Simulation summary

Formula	Symmetry	Functional	Result
SrGe2I6	C2/m	r²SCAN+rVV10	calculated layer band gap 2.65 eV; calculated layer least direct gap 2.78 eV; calculated layer band gap with spin-orbit coupling 2.53 eV
Bi3SbTe6	R-3m	HSE06	calculated layer band gap 1.32 eV
GeAsP	P1	r²SCAN+rVV10	calculated layer band gap 1.59 eV; calculated layer least direct gap 1.68 eV
WO(SO4)2	P2_1/c	HSE06	calculated layer band gap 5.45 eV